First-principles data

## AlNbO6PbSr (#216)
DFT (PBEsol) results
remark: doubtful: the cell and its end members may not have kept one structure
energy of mixing ΔE_mix (reference states: Sr2AlNbO6 and Pb2AlNbO6, both in space group Fm-3m): -0.592 meV per atom